- TaCo4Al3 (I4/mmm): SevenNet-l3i5 (machine-learned potential) bulk modulus 197 GPa